Simulation summary

compound & space group & case & method & result \\
\hline
rhombohedral Na6OCl4 & R-3c & - & hybrid DFT (HSE06) & calculated bandgap 3.35 eV \\
pyrite-type IrO2(110) surface & - & outermost layer O, subsurface Ir2O2 & DFT (r2SCAN) & surface energy γ 2.31 J/m² \\